{"formula": "SrTc2O8", "sg": "R-3, no. 148", "case": "calculated at 300 K", "xc": "DFT (r2SCAN)", "phonon frequency at 50% of cumulative κ_lat (grain size 100 nm) [1/cm]": 40}
{"formula": "SrCo2O4", "sg": "P21/m, no. 11", "case": "calculated at 600 K", "xc": "r2SCAN+U", "phonon frequency at 50% of cumulative κ_lat (grain size 100 nm) [1/cm]": 143, "phonon frequency at 90% of cumulative κ_lat (grain size 100 nm) [1/cm]": 354}
{"formula": "Ba2(BO3)Br", "sg": "P-3m1, no. 164", "case": "calculated at 600 K", "xc": "DFT (r2SCAN)", "phonon frequency at 50% of cumulative κ_lat (grain size 100 nm) [1/cm]": 46, "phonon frequency at 90% of cumulative κ_lat (grain size 100 nm) [1/cm]": 142}
{"formula": "BaSbAsO6", "sg": "P312, no. 149", "case": "calculated at 600 K", "xc": "DFT (r2SCAN)", "phonon frequency at 50% of cumulative κ_lat (grain size 100 nm) [1/cm]": 83, "phonon frequency at 90% of cumulative κ_lat (grain size 100 nm) [1/cm]": 290}
{"formula": "SrAu2Te2", "sg": "P-3m1, no. 164", "case": "calculated at 300 K", "xc": "r2SCAN+rVV10", "phonon frequency at 50% of cumulative κ_lat (grain size 100 nm) [1/cm]": 31, "phonon frequency at 90% of cumulative κ_lat (grain size 100 nm) [1/cm]": 143}
{"formula": "MgAlBO4", "sg": "Pnma", "case": "at 600 K", "xc": "DFT (r2SCAN)", "phonon frequency at 50% of cumulative κ_lat (grain size 100 nm) [1/cm]": 158, "phonon frequency at 90% of cumulative κ_lat (grain size 100 nm) [1/cm]": 391}
{"formula": "RbNdSe2", "sg": "R-3m, no. 166", "case": "calculated at 300 K", "xc": "r2SCAN+rVV10", "phonon frequency at 50% of cumulative κ_lat (grain size 100 nm) [1/cm]": 58, "phonon frequency at 90% of cumulative κ_lat (grain size 100 nm) [1/cm]": 136}